Computed values

Q: What does LDA give for Nb1 Ni1 Pd1 Ta1 (P4mm)?
A: The volume of the unit cell (Z = 1) is 58.97 Å³.

Q: What does r2SCAN give for Ca1 Cs2 F4 (I4/mmm)?
A: The volume of the unit cell is 299.9 Å³ and the number of formula units Z is 2.

Q: What does PET-OMat-S (machine-learned potential) give for Ba2 O6 Ti1 V1 (P4/mmm)?
A: The volume of the unit cell (Z = 1) is 129.9 Å³.

Task: estimate the r2SCAN+rVV10 result for As2 Ba6 S1 Se1 (P2$_{1}$/c).
Answer: volume of the unit cell 778.0 Å³ and number of atoms in the cell 20

Q: What does r2SCAN+rVV10 give for Ca8 Co1 Pt1 (Fm-3m)?
A: The volume of the unit cell is 1381 Å³ and the number of atoms in the cell is 40.

Q: What does PBE+D3(BJ) give for β-PbO (Pbcm)?
A: The volume of the unit cell (Z = 4) is 155.5 Å³ and the volume per atom is 19.44 Å³.

Task: estimate the r2SCAN result for Au4 Cu2 Sr3 (C2/m).
Answer: volume of the unit cell 438.6 Å³ and number of atoms in the cell 18

Q: What does r2SCAN give for Cr1 Mn1 Se2 (P4/mmm)?
A: The volume of the unit cell (4 atoms) is 78.94 Å³.